First-principles data

Task: estimate the PBEsol, with HSE06's band energies result for tetragonal RbAlTe2 (I4/mcm) (carriers: electrons).
Answer: acoustic-mode share of the resistance to electron transport, to the nearest 5 percent 0.0 % and n-type density-of-states effective mass from HSE06 bands 0.36 m_e